Simulation summary

HSE06+D3 predicts that CaGa2P2 (R-3m) has a magnetic moment of 0.00 μB per atom.
r2SCAN+rVV10 predicts that Tl4US4 (C2/m) has a magnetic moment of 0.22 μB per atom.
r2SCAN gives Zr<sub>4</sub>V<sub>3</sub>Mn<sub>5</sub> (Amm2, no. 38) a magnetic moment of 0.40 μB per atom.
r2SCAN+rVV10 gives C8H12CuN18O6 (P-1) a magnetic moment of 0.02 μB per atom.
r2SCAN predicts that NiAs-type NiTe (P63/mmc) (remark: the magnetic order is undecided) has a magnetic moment of 0.00 μB per atom.
r2SCAN+rVV10 predicts that TiNb2Se2S4 (R3m) has a magnetic moment of 0.17 μB per atom.
PBEsol predicts that FePt<sub>3</sub>Ni<sub>12</sub> (P4/mmm, no. 123) (at 4 GPa) has a magnetic moment of 0.71 μB per atom.
r2SCAN+U predicts that Ba<sub>2</sub>V<sub>3</sub>O<sub>9</sub> (P2<sub>1</sub>, no. 4) has a magnetic moment of 0.00 μB per atom.